Simulation summary

- Dy2O2Te [I4/mmm]: r2SCAN+rVV10 energy of formation -3.4 eV/atom
- hcp Ag [P63/mmc], -0.5% biaxial strain in the (0001) plane: DFT-PBEsol phonon-limited resistivity at 300 K 2 μΩ cm; vs measured: unstrained Ag (Fm-3m): resistivity 1.59 μΩ cm (DC)
- ordered Hg0.5Cd0.5P2 [Pc, monoclinic]: r2SCAN+rVV10 lowest optical vibration at Γ 42 cm⁻¹, highest vibration at Γ, with the longitudinal shift 469 cm⁻¹
- Hf2N2Te [P-3m1, trigonal]: DFT-r2SCAN density 10.41 g/cm³, cohesive energy 6.54 eV/atom, states at Fermi level 0.10 per eV per atom